Simulation summary

TlGaAl3As5 (space group Imm2) was studied in SevenNet-0 (machine-learned potential), where its compression modulus equals 59 GPa.

Ti2MoNi (space group Fm-3m) was studied in r²SCAN, where its compression modulus equals 178 GPa.

Pd2GeO6 (space group Pnnm) was studied in r²SCAN, where its compression modulus equals 182 GPa.

HfSeHBr (space group R3m) was studied in rVV10, where its compression modulus equals 44 GPa.